Computed values

In5AuSb6 (C222) by DFT-r2SCAN -> calculated band gap E_g 0.00 eV
Ti5Nb3C4 (Cm, monoclinic), neutral carbon monovacancy (VC) (site 3 of 3), 24-atom supercell, referenced to the pure elements by DFT-PBEsol -> formation energy 2.68 eV
SrPa(BO3)2 (R-3, rhombohedral) by DFT-r2SCAN -> m*_DOS (electrons) 1.1 m₀, N_C (300 K) 3e+19 cm^-3, ΔE to next CB (same spin) 0.63 eV, energy of the opposite-spin conduction band minimum above the CBM 0.38 eV, hole DOS effective mass 36 m₀, N_V (300 K) 5.5e+21 cm^-3
Ta3TiW4 (Cmmm, orthorhombic) by PET-MAD-S 1.6 (machine-learned potential) -> formation energy per atom -0.07 eV/atom
Rb2Na2GeS4 (C2/c, monoclinic) by r²SCAN+rVV10 -> ΔE_hull 0.0 meV per atom, crystal binding energy relative to isolated atoms 3.45 eV/atom, density ρ 2.82 g/cm³
Ca3IrZn3 (C2/m, monoclinic) by DFT-r2SCAN -> calcium 3d density of states at the Fermi energy per eV per calcium atom 0.48, iridium 5d density of states at the Fermi energy per eV per iridium atom 0.39, zinc 3d density of states at the Fermi energy per eV per zinc atom 0.008
chalcopyrite MgSiAs2 (I-42d) by diffusion Monte Carlo on cohesion (with LDA's fixed nodes, against r²SCAN) -> change in cohesive energy on going from DFT to diffusion QMC -0.03 eV/atom
Sr4SbPO (I4mm), at 300 K by r²SCAN+rVV10 -> 50% thermal conductivity accumulation frequency at 100 nm grain size 66 1/cm, 90% thermal conductivity accumulation frequency at 100 nm grain size 299 1/cm
K3CuNi2F9 (C2/m, monoclinic) by DFT-HSE06 -> calculated smallest valence-to-conduction band separation at the same k-point 4.38 eV
Cr3WSb8 (P422), -2.4% biaxial strain in the (110) plane by DFT-r2SCAN -> magnetic moment 0.79 μ_B/atom
YPd2O4 (I4_1/a, tetragonal) by DFT-r2SCAN -> mean phonon frequency 347 1/cm, Debye temperature from the mean phonon frequency 666 K, largest gap in the phonon spectrum 36 1/cm, energy of zero-point lattice vibrations 64.6 meV per atom, c_v at 298 K 0.369 J/(g K)
LaPtPdGa2 (Cmme, orthorhombic) by DFT-PBEsol -> DOS near E_F (about ±0.4 eV) 0.587 states/eV per atom
HfZrCo2Zn (Imm2, orthorhombic) by DFT-r2SCAN -> per-atom electron population of the occupied Zn(3d) states 9.9, occupied Zn 3d band centre relative to E_F -7.39 eV
SrInGe (P63/mmc) by DFT-r2SCAN -> electric field gradient V_zz at In 4.60 ×10²¹ V/m², electric field gradient asymmetry η at the indium nucleus 0.00, size of the In NMR quadrupolar coupling C_Q 85.9 MHz, In NQR frequency ν_NQR (highest line) 14.3 MHz, electric field gradient V_zz at Ge -2.71 ×10²¹ V/m², electric field gradient asymmetry η at the germanium nucleus 0.00
SrCa2InN (P4/mmm, tetragonal) by r²SCAN+rVV10 -> ε_2 at 3 eV excluding the intraband (Drude) term 7.7, ε_2 at 5 eV excluding the intraband (Drude) term 4.3
LiGaS2 (I-42d, tetragonal) by DFT-PBEsol -> elastic stiffness c13 41.49 GPa, elastic stiffness c33 64.49 GPa, elastic stiffness c44 33.81 GPa, Poisson's ratio from the Hill-averaged bulk and shear moduli 0.301, polycrystalline P-wave velocity 5.055 km s⁻¹, polycrystalline transverse sound velocity 2.699 km s⁻¹
Ba4Hf3S10 (I4/mmm, tetragonal), conduction-band electrons by r²SCAN + spin-orbit coupling (remark: The undoped crystal's own electrons and holes change the coefficient by 10 μV/K or more up to 10¹⁸ per cm³ at 900 K, and the second set's often at heavier doping and lower temperature too. Those values hang on the gap, and on giving electrons and holes the same relaxation time. r2SCAN usually makes a gap too narrow. HSE06 gives these bands a gap of 1.43 eV) -> thermopower at 600 K for a doping level of 1e+18 cm⁻³ -502 uV/K, thermopower at 600 K for a doping level of 1e+19 cm⁻³ -305 uV/K, thermopower at 600 K for a doping level of 1e+20 cm⁻³ -119 uV/K
ScIn2CrO6 (R3, rhombohedral) by r²SCAN+U shifted to the HSE06 gap -> long-wavelength index of refraction 2.05, clamped-ion dielectric permittivity ε(∞) 4.21, optical constant n at 589 nm 2.10, Δn(λ → ∞) 0.045, Δn at 589 nm 0.049, Abbe number (ν_d) 31
TaRh3B (Pm-3m, cubic) by DFT-r2SCAN -> formation energy per atom -0.29 eV/atom
monoclinic HfO2, tin-nitrogen pair (SnHf–NO) by DFT-r2SCAN (remark: the host may rearrange around N_O–Sn_Hf(+5)) -> E(4+/5+) - E_VBM -0.30 eV
η-Nb3Cr3C by DFT-r2SCAN -> bulk modulus B_0 250 GPa
Ba2Sr2Se3Te (Pmmm, orthorhombic), +1% biaxial strain parallel to (001) by DFT-PBEsol -> cell volume per atom 35.0 Å^3/atom
Co6NiRh (P-6m2, hexagonal) by DFT-r2SCAN -> modulus of rigidity (G) 88.7 GPa, Young's modulus of elasticity 236 GPa, Poisson's ratio ν 0.33, density ρ 9.59 g/cm³, bulk modulus of elasticity 228 GPa, elastic anisotropy index Aᵁ 0.36
Zn2TeS (P-4m2), holes by r²SCAN + spin-orbit coupling -> thermopower at 300 K for a doping level of 1e+18 cm⁻³ 365 uV/K, thermopower at 300 K for a doping level of 1e+19 cm⁻³ 187 uV/K, thermopower at 300 K for a doping level of 1e+20 cm⁻³ 90 uV/K, thermopower at 300 K for a doping level of 1e+21 cm⁻³ 55 uV/K